DFT results

DFT (r2SCAN) run on ScU2B3N3 (space group Cmcm) finished: magnetic moment per formula unit = 0.00 μB
r²SCAN+U run on RbMnPO4 (space group Pna21, orthorhombic) finished: net magnetisation = 0.00 μB per formula unit
DFT (r2SCAN) run on α-PdCl2 finished: net magnetic moment = 0.00 μB per formula unit
r²SCAN+rVV10 run on Mg2NiO3 (space group P-3m1) finished: net magnetic moment = 2.00 μB/formula unit
r²SCAN+rVV10 run on Ag4Ti3S8 (space group P3m1) finished: magnetic moment = 0.00 μB per formula unit
DFT (r2SCAN) run on V4Mn2O9F3 (space group Amm2, orthorhombic) (remark: another spin order may be lower) finished: total magnetic moment = 13.00 μB per formula unit
DFT (r2SCAN) run on LiSc2Re (space group Fm-3m, cubic) finished: total magnetic moment = 0.00 μB/formula unit
DFT (r2SCAN) run on Pd3Sb (space group I4/mcm, tetragonal) finished: net magnetic moment = 0.00 μB/formula unit
r²SCAN+rVV10 run on NiRe2O8 (space group P-3m1) finished: total magnetic moment = 2.00 μB/formula unit
r²SCAN+rVV10 run on TlCoF3 (space group P4/mmm, tetragonal) finished: total magnetization per formula unit = 0.00 μB
DFT (r2SCAN) run on CsHgS (space group Cmmm, orthorhombic) finished: net moment = 0.00 μB/formula unit
DFT-PBE run on CaCu5-type LaNi5 (space group P6/mmm) finished: net magnetisation = 1.00 μB per formula unit
DFT (r2SCAN) run on Li2MnCl4 (space group Cmmm, orthorhombic) (remark: other calculations of this phase find no net moment) finished: total spin moment = 5.00 μB per formula unit
DFT (r2SCAN) run on TbWC2 (space group Pnma, orthorhombic) (remark: 4f moments left out) finished: total spin moment = 0.00 μB/formula unit
r²SCAN+U run on Ni18MnO20 (space group I4/mmm) finished: total spin moment = 3.00 μB per formula unit
r²SCAN+rVV10 run on Co2NiAl4 (space group Cm, monoclinic) (remark: another spin order may be lower) finished: magnetic moment = 1.51 μB/formula unit
r²SCAN+rVV10 run on monoclinic NaSbS2 (space group C2/c, monoclinic) finished: total magnetic moment = 0.00 μB per formula unit
r²SCAN+rVV10 run on Tl3PaTe4 (space group I-43m) finished: total spin moment per formula unit = 0.00 μB
DFT (r2SCAN) run on GdOH (space group P4/nmm, tetragonal) (remark: other calculations of this phase find no net moment) finished: net moment per formula unit = 7.00 μB
DFT (r2SCAN) run on NaPtAs (space group P63/m, hexagonal) finished: total spin moment = 0.00 μB/formula unit
DFT-PBEsol run on Mn2FeGa (space group P4/mmm, tetragonal) (remark: other calculations of this phase find no net moment) finished: total magnetic moment per formula unit = 5.56 μB
DFT (r2SCAN) run on CaHgF5 (space group C2/c, monoclinic) finished: total magnetic moment = 0.00 μB/formula unit
r²SCAN+U run on LuCr2Mo5O12 (space group R3, rhombohedral) (remark: the magnetic order is undecided) finished: magnetic moment per formula unit = 3.0 μB
DFT (r2SCAN) run on LaRh2IrB (space group P4/mmm, tetragonal) finished: magnetic moment per formula unit = 0.43 μB